SnGeS3 (P2_1/c), S antisite on the Sn site (SSn) by r2SCAN+rVV10 with HSE06 band edges (remark: further charges may be stable) => ZPL energy for electron capture by the +1 charge state 2.01 eV, reorganization energy for electron capture by the q = +1 defect 0.47 eV, average phonon energy for electron capture in charge state +1 30 meV, lower bound on the Huang–Rhys factor S for electron capture in charge state +1 15.8, classical electron capture barrier for charge state +1 1.28 eV, luminescence peak if a centre of charge +1 captures an electron radiatively 1.55 eV
strontium manganese oxide Sr2MnO3 (Immm), +0.5% uniaxial strain along [010] by r2SCAN => cell volume per atom 14.8 Å³ per atom
Cs4PoO4 (P-1) by r2SCAN+rVV10 => valence-band separation Ev1 − Ev2 0.01 eV
intermetallic Ag5Ga (C2/m) by r2SCAN => single-crystal elastic constant C11 142 GPa, single-crystal elastic constant C12 83.2 GPa, single-crystal elastic constant C13 74.2 GPa, single-crystal elastic constant C22 143 GPa, single-crystal elastic constant C23 73.7 GPa, single-crystal elastic constant C33 152 GPa
Cu2MnTiO6 (P2/m) by r2SCAN+U (remark: the magnetic order is undecided) => largest local moment 2.66 μ_B, magnetization 0.11 T
Cu2HgGeS4(001) with a Si3Ge(110) [diamond structure (100)] overlayer by r2SCAN+rVV10 => work of separation per unit area 1.57 J/m^2, shortest distance across the interface 2.15 Å, interfacial dipole energy 0.0117 eV
rubidium vanadium bromide Rb2VBr6 (Immm) by r2SCAN+U+rVV10 => magnetization 0.042 T
potassium beryllium indium chloride KBeInCl4 (P2_1/m) by r2SCAN+rVV10 => bulk-to-shear modulus ratio 2.23, longitudinal wave velocity 3.14 km/s, shear-wave speed cs 1.66 km/s, Debye sound velocity vD 1.86 km/s, Debye temperature (ΘD) 188 K, theoretical minimum κL 0.42 W m⁻¹ K⁻¹
intermetallic LaTi2PdAu (I4mm), on the lattice of LaTi2PdRh by HSE06 => lowest q = 0 optical phonon frequency ν_opt (minus sign if imaginary) 105.6 cm-1
sodium uranium selenide Na2USe3 (C2/m) by HSE06 => computed minimum direct band gap 2.20 eV
CrTiTe4 (C2/m) by r2SCAN+rVV10 => single-crystal elastic constant C46 -8.5 GPa
ZnN4H8Cl2 (C2/m) by r2SCAN+rVV10 => magnetic moment 0.00 μB per atom